Calculated properties

Calculations on triclinic Ba2B10O17 (space group P-1) with AM05 (remark: it relaxed far from the starting structure) yield a conventional cell volume of 639.7 Å³ and a number of formula units Z of 2.

Calculations on monoclinic TmMn6GaGe5 (space group Cm) with r²SCAN yield a cell volume V (26 atoms) of 401.4 Å³ and a volume per atom of 15.44 Å³.